Simulation summary

## Sr3Sn2Ge2 in Immm
r2SCAN results
optical dielectric constant (real part, 633 nm): 7.3
imaginary part of the dielectric function at 633 nm: 8.2

## Hf4ZnGeC2 in P-6m2
r2SCAN results
optical dielectric constant (real part, 633 nm): 0.79
imaginary part of the dielectric function at 633 nm: 20